Calculations on orthorhombic NaSc3S4 [Cmmm, #65] with r²SCAN+rVV10 yield a theoretical density of 3.26 g cm⁻³, a cohesive energy of 5.35 eV/atom and a DOS at the Fermi level of 0.38 per eV per atom.
Calculations on Fe6GeB2 [Immm] with r2SCAN yield a theoretical density of 7.63 g cm⁻³, a decomposition energy ΔEd (compound minus competing phases) of 90 meV per atom, a cohesive energy of 5.01 eV/atom and a DOS at the Fermi level of 0.56 per eV per atom.